Compound; Symmetry; Method; Mean free-carrier plasma frequency ωpl [eV]
bismuth palladium telluride (BiPd₃Te₂); P6₃/mmc; r²SCAN+rVV10, from the Fermi surface; 5.07
Ni₃GeH; Pm-3m; r²SCAN+rVV10, from the Fermi surface; 4.70
tantalum molybdenum nitride (TaMoN₂); P-6m2; r²SCAN, from the Fermi surface; 5.32
cesium platinum tin germanide (CsPt₂SnGe); I4mm; PBEsol, from the Fermi surface; 3.29
lanthanum nickel silicide (LaNi₂Si); R-3m; r²SCAN, from the Fermi surface; 4.94
hafnium telluride (HfTe); P4/nmm; r²SCAN+D4, from the Fermi surface; 2.57
rock-salt gallium monotelluride; -; r²SCAN+rVV10, from the Fermi surface; 7.77
intermetallic VCo₂Ni; R-3m; r²SCAN, from the Fermi surface; 2.64
intermetallic ThRhSn; P-62m; r²SCAN+rVV10, from the Fermi surface; 2.16